Within SevenNet-l3i5 (machine-learned potential), RhAg3Zn4 (P4/mmm) is found to have a lowest q = 0 optical phonon frequency ν_opt (minus sign if imaginary) of 43.21 1/cm.
Within DFT-PBEsol, LiCaSb (P4/nmm) is found to have a lowest q = 0 optical phonon frequency ν_opt (minus sign if imaginary) of 78.52 1/cm.